In4NSb3 (I-42m) was studied in DFT (PBEsol), where its unit cell volume (16 atoms) equals 455.6 Å³. Within DFT (PBE), Ru4Os2Cu3 (P-3m1) is found to have a unit cell volume of 243.0 Å³, a number of atoms in the cell of 18 and a volume per atom of 13.50 Å³. Within PET-MAD-S 1.6 (machine-learned potential), FGaSe (P63mc) is found to have a unit cell volume (6 atoms) of 95.32 Å³. IrNaSe2 (R-3m) was studied in DFT (PBEsol), where its unit cell volume (hexagonal axes, 12 atoms) equals 243.4 Å³. RuScSn5 (P4/mmm) was studied in DFT (r2SCAN), where its unit cell volume (Z = 1) equals 159.8 Å³ and its volume per atom equals 22.83 Å³. C2H7ClN4O4Se (P-1) was studied in rVV10, where its unit cell volume (38 atoms) equals 413.5 Å³. Ba3HfO9Ti2 (Amm2) was studied in MACE-MPA-0 (machine-learned potential), where its unit cell volume (30 atoms) equals 415.6 Å³. Al2CuNi (P4/mmm) was studied in DFT (r2SCAN), where its unit cell volume (4 atoms) equals 49.04 Å³ and its volume per atom equals 12.26 Å³.